Calculations on TaNiIrGa (I-4m2) with r2SCAN meta-GGA yield an electrons per atom (filled shells, Ga 4s) of 1.1, a band centre from the Fermi level (filled shells, Ga 4s) of -8.09 eV, an electrons per atom (filled shells, Ga 4p) of 2.6 and a band centre from the Fermi level (filled shells, Ga 4p) of -4.27 eV.
Calculations on Na4Ga3Si3O12Br sodalite with r2SCAN meta-GGA yield a bulk modulus of 60 GPa.